Computed values

Cs<sub>2</sub>BeCrS<sub>4</sub> (Fddd) was studied in r2SCAN+rVV10, where its effective mass of electrons equals 9.50 mₑ. Within r2SCAN, CsAgCdSe<sub>2</sub> (I-4m2) is found to have an effective mass of electrons of 0.20 mₑ. Within r2SCAN+D4, C<sub>2</sub>N<sub>2</sub>Se (Cmce) is found to have an effective mass of electrons of 1.29 mₑ. Within r2SCAN, As<sub>2</sub>O<sub>5</sub> (P4<sub>1</sub>2<sub>1</sub>2) is found to have an effective mass of electrons of 0.40 mₑ. Within r2SCAN+rVV10, LiTlO (Pmmn) is found to have an effective mass of electrons of 0.45 mₑ. Within HSE06, C<sub>6</sub>H<sub>8</sub>Cl<sub>2</sub>N<sub>2</sub>Pt (P2/c) is found to have an effective mass of electrons of 1.41 mₑ. Within r2SCAN+U, Sr<sub>2</sub>FeAmO<sub>6</sub> (Fm-3m) is found to have an effective mass of electrons of 1.50 mₑ. Within GLLB-SC, NiAs-type MgTe (P63/mmc) (-1% uniaxial strain along [1-100]) is found to have an effective mass of electrons of 0.32 mₑ. AgUSe3 (R-3) was studied in r2SCAN+rVV10, where its effective mass of electrons equals 8.40 mₑ. Rb<sub>4</sub>Ca<sub>3</sub>F<sub>10</sub> (I4/mmm) was studied in r2SCAN, where its effective mass of electrons equals 0.62 mₑ. Within r2SCAN-L, ordered Al<sub>2</sub>S<sub>0.5</sub>Se<sub>2.5</sub> (C2/m) is found to have an effective mass of electrons of 0.22 mₑ. Within PBEsol, Na<sub>9</sub>NTe<sub>3</sub> (Pm-3m) is found to have an effective mass of electrons of 0.15 mₑ. Within PBEsol+D3(BJ), Ba<sub>2</sub>Ag<sub>2</sub>SeTeF<sub>2</sub> (P4mm) is found to have an effective mass of electrons of 0.28 mₑ. Within r2SCAN-L, TlH2N (P21/m) is found to have an effective mass of electrons of 0.34 mₑ. SeBr3 (Cm) was studied in r2SCAN+D3(BJ) (remark: doubtful), where its effective mass of electrons equals 1.56 mₑ. Within MS0, BaAl2Po4 (I422) is found to have an effective mass of electrons of 0.28 mₑ. Within PBEsol+D3(BJ), Al8As5Sb3 (R3m) (remark: doubtful) is found to have an effective mass of electrons of 0.10 mₑ. BaAu<sub>2</sub>GeSeS<sub>3</sub> (P1) was studied in r2SCAN+rVV10, where its effective mass of electrons equals 0.33 mₑ. Within r2SCAN, Al<sub>3</sub>AsSb<sub>2</sub> (I-4m2) is found to have an effective mass of electrons of 0.18 mₑ. Within r2SCAN, Ca7Ge2NbN9 (P21/m) is found to have an effective mass of electrons of 0.87 mₑ. NaIn<sub>3</sub>Cr<sub>2</sub>Cl<sub>9</sub> (C2/m) was studied in r2SCAN+U+rVV10, where its effective mass of electrons equals 0.91 mₑ. Within r2SCAN, Hf7TiO16 (P1) is found to have an effective mass of electrons of 21.00 mₑ. Ir<sub>3</sub>Si<sub>5</sub> (P2<sub>1</sub>/c) was studied in r2SCAN, where its effective mass of electrons equals 2.80 mₑ. Within SCAN+rVV10, rhombohedral BaH₂Pt (R3̄m) is found to have an effective mass of electrons of 0.41 mₑ. Within r2SCAN, AcCdIO6 (P312) is found to have an effective mass of electrons of 0.50 mₑ. Within optB88-vdW, ordered MgTe<sub>0.25</sub>S<sub>0.5</sub>Se<sub>0.25</sub> (Pmm2) is found to have an effective mass of electrons of 0.25 mₑ. Within HISS, InGa<sub>2</sub>BAs<sub>4</sub> (Pm) is found to have an effective mass of electrons of 0.11 mₑ. Within AK13, ordered Cs<sub>0.5</sub>Rb<sub>0.5</sub>MgCl<sub>3</sub> (Fm-3m) is found to have an effective mass of electrons of 0.48 mₑ. Ga4Al2PSb5 (P3m1) was studied in MS2 (remark: doubtful: the gap is so narrow that the bands may be inverted), where its effective mass of electrons equals 0.15 mₑ. La<sub>2</sub>TeO<sub>6</sub> (P321) was studied in r2SCAN, where its effective mass of electrons equals 1.10 mₑ. Within PBEsol, SrAuSF (P4/nmm) is found to have an effective mass of electrons of 0.23 mₑ. BaFeF<sub>4</sub> (Cmc2<sub>1</sub>) was studied in r2SCAN+U, where its effective mass of electrons equals 1.00 mₑ.